DFT results

At the r2SCAN with spin–orbit coupling level, Mo2Se3S (P3m1) (remark: The undoped crystal's own electrons and holes change the coefficient by 10 μV/K or more up to 10¹⁹ per cm³ at 900 K, and the second set's often at heavier doping and lower temperature too. Those values hang on the gap, and on giving electrons and holes the same relaxation time. r2SCAN usually makes a gap too narrow. HSE06 gives these bands a gap of 1.19 eV) shows a undoped Seebeck coefficient with scattering by density of states (600 K) of 262 μV/K and a undoped Seebeck coefficient with scattering by density of states (900 K) of 223 μV/K.
At the r²SCAN level, YbPt3Ga2 (P6/mmm, hexagonal) shows an interband ε2 (0.5 eV) of 167, an interband ε2 (0.75 eV) of 52, an interband ε2 (1 eV) of 37, an interband ε2 (1.25 eV) of 26, an interband ε2 (1.5 eV) of 18 and an interband ε2 (2 eV) of 12.
According to r2SCAN+rVV10, C8H8Cl2N4Zn (Ccce) has an elastic constant (C44) of 8.5 GPa, an elastic constant (C55) of 21.2 GPa and an elastic constant (C66) of 8.5 GPa.
According to PBEsol+U, CrTaNbO6 (P4_2nm, tetragonal) has an elastic constant (C11) of 297 GPa, an elastic constant (C12) of 207 GPa, an elastic constant (C13) of 171 GPa, an elastic constant (C33) of 389 GPa, an elastic constant (C44) of 106 GPa and an elastic constant (C66) of 221 GPa.
According to r2SCAN+rVV10, Ca2BeH2F4 (I-42m, tetragonal) has a density of 2.37 g/cm³, an energy above competing phases of 170 meV/atom and a cohesive energy of 4.56 eV/atom.
According to r2SCAN with HSE06 band edges, a chlorine vacancy (VCl) in Sr2(CN2)Cl2 (C2/m, monoclinic) has a unpaired electrons (charge +1) of 0.00, a unpaired electrons (charge 0) of 1 and a unpaired electrons (charge -1) of 0.00.
According to r²SCAN, ScPdPt2 (P4/mmm) has a states at the Fermi level per eV per atom of its element (Sc 3d) of 0.34, a states at the Fermi level per eV per atom of its element (Pd 4d) of 0.77 and a states at the Fermi level per eV per atom of its element (Pt 5d) of 0.74.
At the r2SCAN+rVV10 level, YNbO4(010) with a Nb(110) overlayer shows a shortest distance across of 2.13 Å and an interface dipole of 0.380 eV.
At the HSE06 level, Sm on Pt's site in Rb2Pt3S4 (Fmmm) (site 8e at 0.25 0.25 0) (remark: 4f levels left out) shows a transition level above valence band (+1/0) of 1.56 eV and a transition level below conduction band (+1/0) of 0.81 eV.
According to r²SCAN, OsAl6 (Cmcm, orthorhombic) has a volume of 16 Å³/atom.
According to r2SCAN+rVV10, Th3P4-type Th3As4 has an energy above hull of 0.0 meV/atom, a cohesive energy of 6.04 eV/atom, a density of 9.47 g/cm³ and a formation energy with spin-orbit coupling of -1.567 eV/atom.
According to r2SCAN+rVV10, NaBeInF4 (P2_1/m, monoclinic) has a mean electron effective mass of 1.10 m_e.
According to PBEsol, Mn4Fe2InGa (Pmmm, orthorhombic) (remark: without LO-TO splitting) has a highest zone-center phonon frequency of 315 cm-1.
According to PBEsol, ZrTi2SSe5 (P3m1, trigonal) (remark: doubtful: it includes the strain energy of another functional's geometry) has a formation energy of -1.2 eV/atom.
At the r²SCAN level, LaMnN2 (Pmmn, orthorhombic) (T/K = 600) shows a lattice thermal conductivity within one 100 nm grain (a) of 2.8 W/(m K), a lattice thermal conductivity within one 100 nm grain (b) of 4.9 W/(m K) and a lattice thermal conductivity within one 100 nm grain (c) of 2.0 W/(m K).
At the HSE06 level, antisite aluminum on the yttrium sublattice (AlY) in YAlF6 (Fm-3m, cubic) (remark: further charges may be stable) shows a transition level above valence band (+1/0) of 0.99 eV and a transition level below conduction band (+1/0) of 8.58 eV.
At the r²SCAN level, Sc3TaO7 (Cm, monoclinic) shows a shear modulus of 59 GPa and a Young's modulus of 155 GPa.
According to r²SCAN, Ti6AlAs2 (P-62m, hexagonal) has a unscreened plasma energy of free electrons of 2.08 eV, a least unscreened plasma energy over polarisations of 1.58 eV, a lowest plasmon of 18.53 eV, a plasmonic quality −ε1/ε2 at 633 nm of 0.37, a sunlight absorbed by an opaque piece of 44 % and a daylight through a 10 nm film of 33 %.
At the r²SCAN level, Hf3NbAl8 (R3m) shows a formation energy of -0.5 eV/atom.
At the PET-OMat-S (machine-learned potential) level, WRh2 (Immm, orthorhombic) shows a bulk modulus of 260 GPa.
According to r²SCAN, a (210)-oriented YZrFe4 surface (F-43m, cubic) has a surface energy of 2.0 J/m2.
At the r²SCAN level, Co8RuGe8Te7 (P1, triclinic) shows a bulk modulus of 114 GPa.
According to r2SCAN shifted to the HSE06 gap, Li2PrTbO2Se2 (P4mm) has a refractive index at long wavelengths of 2.25, an electronic permittivity of 5.06, a refractive index at 589 nm of 2.34, a birefringence at long wavelengths of 0.090, a birefringence at 589 nm of 0.104 and a Abbe number of 19.
At the r2SCAN+U level, CoSb2O6 (P-31m) (at 600 K) shows a lattice thermal conductivity (a) of 6.1 W/(m K), a lattice thermal conductivity (b) of 6.1 W/(m K) and a lattice thermal conductivity (c) of 4.5 W/(m K).
According to r2SCAN+rVV10, Al2Se5 (I4/m, tetragonal) has an electron mass (in the ab plane) of 0.88 m_e and an electron mass (along c) of 0.94 m_e.
At the rev-vdW-DF2 level, CdGeBr4 (C2/m, monoclinic) shows a mean electron effective mass of 0.44 m_e.
At the r²SCAN level, SrPdAuGa2 (I-4m2, tetragonal) shows a computed band gap of 0.0 eV.
At the r²SCAN level, MnNi3Al2 (P-3m1, trigonal) shows a computed band gap of 0.0 eV.
At the MACE-MPA-0 (machine-learned potential) level, MoCu2Co (Cmcm, orthorhombic) shows a shear modulus (Hill average) of 64.06 GPa, a Young's modulus (Hill average) of 173.0 GPa, a Poisson's ratio (Hill average) of 0.350, a longitudinal speed of sound in a polycrystal of 5.457 km/s, a transverse speed of sound in a polycrystal of 2.619 km/s and an elastic Debye temperature of 377.4 K.
At the MS0 level, BaPbW2O6 (Fm-3m, cubic) shows a volume of 13 Å³/atom.
At the r²SCAN level, Ba2RuTaO6 (Fm-3m) shows a density of states within about 0.2 eV of the Fermi level of 0.338 states/eV per atom, a spin polarisation near the Fermi level of -99.83 % and a largest spin moment on one atom of 0.680 μB.
According to HSE06, Rb2AuCl (Cmcm, orthorhombic) has a computed smallest direct gap of 0.758 eV.